Simulation summary

Compound, Symmetry, Case, Method, Remark, Result, experiment
FeBrCl5, C2, -, r2SCAN+U+rVV10, -, nearest-neighbour Fe–Cl distance 2.19 Å; nearest-neighbour Br–Cl distance 2.38 Å, -
HfPd5In4, P4/mmm, -, DFT-PBEsol, -, density of states within about 0.2 eV of the Fermi energy 0.361 states/eV per atom; Hill-averaged shear modulus GH 35.99 GPa; modulus of elasticity (Hill average) 99.16 GPa; C11 161.8 GPa; C12 130.6 GPa; C13 117.1 GPa, -
Ta2MnFe3, R-3m, -, DFT-r2SCAN, -, magnitude of the Mn quadrupole coupling constant 29.6 MHz; maximum manganese nuclear quadrupole resonance (NQR) frequency 8.89 MHz; electric field gradient Vzz at Fe -4.20 ×10²¹ V/m²; asymmetry parameter of the electric field gradient at Fe 0.08, -
Ba2ZnH6, P-3m1, +2.4% (0001) biaxial strain, DFT-PBEsol, -, "lowest zone-center optical phonon frequency (negative if imaginary) 98.61 cm^-1; average high-frequency dielectric constant 6.155; n_avg (long-wavelength limit, mean over directions) 2.481", -
WFePd6, P4/mmm, -, DFT-r2SCAN, -, net magnetization 0.00 μB per atom, -
CuInSeS, I212121, -, r2SCAN with spin–orbit coupling, "The undoped crystal's own electrons and holes change the coefficient by 10 μV/K or more up to 10¹⁸ per cm³ at 300 K, up to 10¹⁹ at 600 K and up to 10²⁰ at 900 K, and the second set's often at heavier doping and lower temperature too. Those values, of which some even have their sign reversed, hang on the gap, and on giving electrons and holes the same relaxation time. r2SCAN usually makes a gap too narrow. HSE06 gives these bands a gap of 0.97 eV", Seebeck coefficient Sc of the undoped material at 300 K -254 uV/K; Seebeck coefficient Sc of the undoped material at 600 K -125 uV/K; Seebeck coefficient Sc of the undoped material at 900 K -89 uV/K, -
K3P6N11, P4132, "O substitutional on N (O_N), on the 12d position, fractional coordinates 0.12, 0.2, 0.45", DD-RSH-CAM, -, (1+/1-) defect level above the top of the valence band 4.89 eV; (1+/1-) defect level below the bottom of the conduction band 2.06 eV, -
Rb2AmP4O12, I-4, -, DFT-r2SCAN, -, theoretical smallest direct gap 0.70 eV; theoretical band gap with SOC 0.15 eV, -
FrLiHgS2, I-4m2, +1.5% shear strain between [110] and [001], DFT-PBEsol, -, energy relative to the unstrained structure 0.269 meV atom⁻¹; shear stress 0.227 GPa, -
Cs2Pd2UTe4, C2/m, -, r2SCAN+rVV10, -, net magnetization 0.00 μB per atom, -
VRh2Cu, Pmmn, -, DFT-r2SCAN, -, average volume of vanadium atoms by Bader partitioning 9.1 Å^3; average volume of rhodium atoms by Bader partitioning 15.9 Å^3; average volume of copper atoms by Bader partitioning 10.8 Å^3, -
LiZn2GaAl, I-4m2, -, DFT-HSE06, -, lowest zone-center optical phonon frequency (negative if imaginary) 92.24 cm^-1, -
La5AlSn2, I4/mcm, -, DFT-r2SCAN, -, volume 32.6 A^3/atom, -
costibite cobalt antimony sulfide, Pmn21, conduction-band electrons, HSE06 with spin–orbit coupling, -, Seebeck coefficient at 900 K and a carrier concentration of 1e+18 cm⁻³ 63 uV/K; Seebeck coefficient at 900 K and a carrier concentration of 1e+19 cm⁻³ -341 uV/K; Seebeck coefficient at 900 K and a carrier concentration of 1e+20 cm⁻³ -355 uV/K; Seebeck coefficient at 900 K and a carrier concentration of 1e+21 cm⁻³ -198 uV/K, -
ReF7, P-1, -, r2SCAN+rVV10, -, energy above hull (E_hull) 0.0 meV atom⁻¹; cohesive energy Ec 4.04 eV atom⁻¹; ρ 5.26 g/cc; formation energy E_f calculated with spin–orbit coupling (SOC) -2.258 eV atom⁻¹, "ReF7 (cubic, Im-3m): density = 4.32 g/cm³ (298 K)"
YAuZn, P63/mmc, -, DFT-r2SCAN, -, volume-normalised absorption cross-section of a small spherical particle in water over 400–700 nm 32 μm²/μm³; volume-normalised absorption cross-section of a small spherical particle in water over 700–1350 nm 5.5 μm²/μm³, -